r²SCAN run on BaAgCuF6 (space group P312, #149) finished: hole eff. mass (ab plane) = 23 m₀
r2SCAN+D3(BJ) run on SiH2Br2 (space group C2/c, #15), at a pressure of 2 GPa finished: average volume per atom = 18.8 A^3/atom
r²SCAN run on LaMgAg2Al2 (space group P-3m1, #164) finished: absorptive part of the interband relative permittivity at 0.5 eV = 55, absorptive part of the interband relative permittivity at 0.75 eV = 43, absorptive part of the interband relative permittivity at 1 eV = 31, absorptive part of the interband relative permittivity at 1.25 eV = 20, absorptive part of the interband relative permittivity at 1.5 eV = 17, absorptive part of the interband relative permittivity at 2 eV = 14
r2SCAN and r2SCAN+rVV10 run on γ-gallium monoselenide finished: maximum Pockels coefficient r_max = 2.14 pm/V, maximum n³r = 43.2 pm/V, largest n³r divided by the dielectric constant along the field = 4.20 pm/V